Ag on Mg's site in AgMg2AlTe4 (space group I-42m) was studied in hybrid DFT (HSE06), where its (0/+1) donor level above the valence band equals 0.00 eV, its (0/+1) donor level below the conduction band equals 2.67 eV, its (−1/0) acceptor level above the valence band equals 0.45 eV and its (−1/0) acceptor level below the conduction band equals 2.22 eV.
Within r2SCAN+rVV10, rhombohedral H1 I1 Te1 Th1 (space group R3m, no. 160) (at 300 K) is found to have a median heat-carrier speed in the least thermally conductive direction of 1.2 km/s and a median relaxation time τ of the heat carriers in the most thermally resistive direction of 92 ps.
Within DFT (r2SCAN), HfRuAl3 (space group Pm-3m) (remark: metallic, and in good metals electrons carry most of the heat) is found to have a Pugh ratio (K/G) of 2.05, a longitudinal sound velocity v$_L$ of 5.79 km/s, a transverse acoustic velocity of 3.15 km/s, an average acoustic velocity of 3.51 km/s, a Θ$_D$ of 414 K and a minimum lattice thermal conductivity of 1.1 W/m-K.
Within DFT (r2SCAN), Ba2PtAu2 (space group C2/m) is found to have a 5d-projected local density of states at the Fermi level per eV per barium atom of 0.43, a 5d-projected local density of states at the Fermi level per eV per platinum atom of 0.19 and a 5d-projected local density of states at the Fermi level per eV per gold atom of 0.055.
Within r2SCAN+D4, Cs2Au2Zn2Te3Se (space group Cm) is found to have a hole effective mass (harmonic mean over directions) of 0.589 m₀ and a ΔE$_{mix}$ vs. Cmme CsAuZnSe$_2$ and Cmme CsAuZnTe$_2$ of 4.218 meV per atom.
YPd2Bi (space group Fm-3m) was studied in r2SCAN+SOC (remark: The undoped crystal's own electrons and holes change the coefficient by 10 μV/K or more up to 10²¹ per cm³ at 300 K, up to 10²¹ at 600 K and up to 10²¹ at 900 K, and the second set's often at heavier doping and lower temperature too. Those values hang on the overlap, and on giving electrons and holes the same relaxation time. HSE06 gives these bands no gap), where its undoped Seebeck coefficient at room temperature equals 4 uV/K, its undoped Seebeck coefficient at 600 K equals 4 uV/K and its undoped Seebeck coefficient at 900 K equals 2 uV/K.
Within r2SCAN+rVV10 with HSE06 band edges, a tellurium-on-selenium antisite defect (TeSe) in tetragonal ordered ZnTe$_{0.5}$Se$_{0.5}$ (space group I$\bar{4}$2d, no. 122) (in the growth that favours it most) is found to have a defect formation energy at mid-gap of 0.08 eV.
Within r2SCAN+U, trigonal Ac1 Cr1 Ge1 O6 (space group P$\bar{3}$1c, no. 163) is found to have a convex hull distance ΔE$_{hull}$ of 83 meV per atom, a calculated density of 6.45 g/cc and a formation energy per atom including spin-orbit coupling of -2.438 eV/atom.
Within DFT (r2SCAN), tetragonal Al1 Nb2 (space group P4$_2$/mnm, no. 136) is found to have a mean force-constant self-term for Nb of 165 N/m and a mean force-constant self-term for Al of 147 N/m.
Within HSE06+SOC, holes in monoclinic Bi1 O6 Re2 (space group C2/c, no. 15) is found to have a 300 K Seebeck coefficient when doped to 1e+18 carriers per cubic centimeter of -11 uV/K, a 300 K Seebeck coefficient when doped to 1e+19 carriers per cubic centimeter of -11 uV/K, a 300 K Seebeck coefficient when doped to 1e+20 carriers per cubic centimeter of -11 uV/K and a 300 K Seebeck coefficient when doped to 1e+21 carriers per cubic centimeter of -14 uV/K.
monoclinic C4 S6 (space group P2$_1$/c, no. 14) (at 6 GPa) was studied in r2SCAN+D4, where its CBM effective mass equals 0.89 m₀.
Within r2SCAN with HSE06 band edges, Al on Ge's site in orthorhombic MgGeN2 (space group Pna21) (in the growth that favours it most) (remark: further charges may be stable) is found to have an E$_f$(q = 0, E$_F$ = E$_{VBM}$) of 1.74 eV and an E$_f$(q = -1, E$_F$ = E$_{VBM}$) of 2.67 eV.